Computed values

CdCl$_2$·H$_2$O [#63] by r2SCAN+rVV10 → average atomic basin volume of cadmium from Bader analysis 15.8 Å^3, average atomic basin volume of oxygen from Bader analysis 17.3 Å^3, average atomic basin volume of hydrogen from Bader analysis 2.2 Å^3, average atomic basin volume of chlorine from Bader analysis 29.5 Å^3
CsBiCl$_{14}$ [#1] by r2SCAN+rVV10 → average atomic basin volume of cesium from Bader analysis 38.1 Å^3, average atomic basin volume of bismuth from Bader analysis 22.1 Å^3, average atomic basin volume of chlorine from Bader analysis 29.5 Å^3
Cs$_2$LiScAt$_6$ [#225] by r2SCAN+rVV10 → average atomic basin volume of cesium from Bader analysis 42.0 Å^3, average atomic basin volume of lithium from Bader analysis 4.3 Å^3, average atomic basin volume of scandium from Bader analysis 12.0 Å^3, average atomic basin volume of astatine from Bader analysis 54.9 Å^3
V6O11F [C2] by r2SCAN+U → average atomic basin volume of vanadium from Bader analysis 7.0 Å^3, average atomic basin volume of oxygen from Bader analysis 11.5 Å^3, average atomic basin volume of fluorine from Bader analysis 11.0 Å^3